Calculations on PtCoGeSi (space group No. 4) with DFT-PBE yield a conventional cell volume of 110.7 Å³ and a number of formula units Z of 2.
Calculations on WN (space group No. 186) with PET-MAD-S 1.6 (machine-learned potential) yield a conventional cell volume of 47.38 Å³, a number of formula units Z of 2 and a volume per atom of 11.84 Å³.
With r2SCAN+rVV10, we obtain for BaIn<sub>2</sub>Se<sub>2</sub>S<sub>2</sub> (space group No. 66) a conventional cell volume (Z = 4) of 828.0 Å³.
Calculations on HfZrCu<sub>2</sub>Si<sub>4</sub> (space group No. 99) with DFT-PBE yield a conventional cell volume (8 atoms) of 123.3 Å³.
Calculations on Zr<sub>2</sub>CrAg (space group No. 123) with DFT (r2SCAN) yield a conventional cell volume of 74.22 Å³, a number of atoms in the cell of 4 and a volume per atom of 18.56 Å³.
Calculations on V4C2SSe (space group P-6m2) with HSE03+SOC yield a conventional cell volume of 92.78 Å³ and a number of formula units Z of 1.
Calculations on La2Ru2Ir2AsP3 (space group C2) with MACE-MPA-0 (machine-learned potential) yield a conventional cell volume of 360.4 Å³, a number of formula units Z of 2 and a volume per atom of 18.02 Å³.
Calculations on Ag<sub>2</sub>SbS<sub>3</sub> (space group No. 44) with optB88-vdW yield a conventional cell volume of 286.1 Å³ and a number of atoms in the cell of 12.
Calculations on Cs<sub>4</sub>SnO<sub>4</sub> (space group No. 114) with DFT (r2SCAN) yield a conventional cell volume of 477.0 Å³, a number of formula units Z of 2 and a volume per atom of 26.50 Å³.
With DFT-PBEsol, we obtain for Al<sub>2</sub>BAs<sub>3</sub> (space group No. 44) a conventional cell volume of 233.6 Å³ and a number of formula units Z of 2.
With hybrid DFT (HSE06), we obtain for V<sub>3</sub>Ag<sub>2</sub> (space group No. 69) a conventional cell volume of 300.4 Å³ and a number of formula units Z of 4.
With r2SCAN+D4, we obtain for BaSrAgAuO<sub>4</sub> (space group No. 2) a conventional cell volume of 132.7 Å³ and a number of formula units Z of 1.
Calculations on Mg<sub>2</sub>Pb (space group No. 225) with DFT-PBE yield a conventional cell volume of 329.5 Å³, a number of formula units Z of 4 and a volume per atom of 27.46 Å³.
Calculations on HgS (space group No. 136) with DFT-PBEsol yield a conventional cell volume (8 atoms) of 214.9 Å³.
Calculations on BaCaGe (space group No. 62) with DFT (r2SCAN) yield a conventional cell volume of 400.1 Å³ and a number of formula units Z of 4.
Calculations on Zn<sub>3</sub>TeS<sub>2</sub> (space group No. 24) with Stillinger-Weber (force field) yield a conventional cell volume of 512.8 Å³ and a number of atoms in the cell of 24.
With DFT (r2SCAN), we obtain for GaAl<sub>3</sub>O<sub>6</sub> (space group No. 7) a conventional cell volume of 171.4 Å³, a number of formula units Z of 2 and a volume per atom of 8.570 Å³.
Calculations on La<sub>3</sub>RuN<sub>4</sub>S (space group No. 62) with DFT (r2SCAN) yield a conventional cell volume (Z = 4) of 622.4 Å³.
With r2SCAN+D3(BJ), we obtain for C<sub>8</sub>H<sub>6</sub>IN (space group No. 2) a conventional cell volume (Z = 2) of 384.5 Å³ and a volume per atom of 12.01 Å³.
With r2SCAN+rVV10, we obtain for BaSrRh2Co2Sn4 (space group Imma) a conventional cell volume of 856.7 Å³ and a number of formula units Z of 4.
With MS-B86bl, we obtain for BaScAu2 (space group P4/mmm) a conventional cell volume (Z = 1) of 98.86 Å³ and a volume per atom of 24.71 Å³.
With SCAN, we obtain for PtCdPb (space group No. 216) a conventional cell volume of 273.8 Å³, a number of formula units Z of 4 and a volume per atom of 22.81 Å³.
With PET-OMat-S+D3(BJ) (machine-learned potential), we obtain for C<sub>16</sub>H<sub>8</sub>F<sub>4</sub>I<sub>2</sub>N<sub>2</sub>O<sub>2</sub> (space group No. 2) (remark: doubtful: it relaxed to a cell whose proportions differ from the given one's by over 8%) a conventional cell volume of 425.5 Å³, a number of atoms in the cell of 34 and a volume per atom of 12.52 Å³.
Calculations on C15 Laves phase BaPd<sub>2</sub> with r2SCAN+rVV10 yield a conventional cell volume of 504.1 Å³ and a number of atoms in the cell of 24.